Crystal	Symmetry	Functional	Result
W2Cr3Ge	R-3m	DFT-r2SCAN	volume of the conventional unit cell (hexagonal axes, Z = 3) 238.1 Å³; volume per atom 13.23 Å³
CaMn₂Au₄	#139	DFT-r2SCAN	volume of the conventional unit cell 261.7 Å³; number of formula units Z 2
Pd₃Au₃Sn₂	#25	DFT-r2SCAN	volume of the conventional unit cell 139.3 Å³; number of formula units Z 1; volume per atom 17.41 Å³
Y₃O₄	#14	DFT-r2SCAN	volume of the conventional unit cell 912.2 Å³; number of formula units Z 8